Calculated properties

HfZrIr2Sb2 (space group P-4m2) | r2SCAN | formation energy: -1.08 eV/atom
La6Rh2IrN (space group R3) | r2SCAN | unscreened plasma energy of free electrons: 0.83 eV | least unscreened plasma energy over polarisations: 0.51 eV | lowest plasmon: 10.82 eV | sunlight absorbed by an opaque piece: 50 % | daylight through a 10 nm film: 29 % | width of hyperbolic range: 0.00 eV